First-principles data

## CrHfNb (space group Imma)
r²SCAN results
shear modulus G: 49.6 GPa
Young's modulus of elasticity: 132 GPa
Poisson coefficient: 0.33
density ρ: 9.98 g cm⁻³
bulk modulus B: 125 GPa
A^U: 0.20

## GaInS3TeZn (space group P1), mobile holes (h⁺)
HSE06 + spin-orbit coupling results
thermoelectric power at 300 K and a carrier density of 1e+18 cm⁻³: 541 uV/K
thermoelectric power at 300 K and a carrier density of 1e+19 cm⁻³: 349 uV/K
thermoelectric power at 300 K and a carrier density of 1e+20 cm⁻³: 190 uV/K
thermoelectric power at 300 K and a carrier density of 1e+21 cm⁻³: 75 uV/K

## CoFe2MnNi (space group Fmm2), +2% uniaxial strain along [010]
PET-OMat-S (machine-learned potential) results
V/N: 11.2 Å³ per atom

## Br6NpPbTl (space group Cc)
r²SCAN+rVV10 results
formation energy from the elements: -1.39 eV per atom

## Co2RhS4 (space group Imma)
HSE06 results
calculated band-gap energy: 1.48 eV

## CrGaNiO4 (space group Imma)
r²SCAN+U results
mh* along a: 1.1 m0
b-axis hole mass mh,b: 5.3 m0
hole effective mass along [001]: 14 m0

## Ag3F6S (space group Cmc2_1)
r²SCAN+rVV10 results
compression modulus: 34 GPa

## Ca2LaAu6 (space group P6/mmm)
r²SCAN results
λ at the reflectance dip: 400 nm
reflectance at the local minimum of the reflection spectrum: 29 %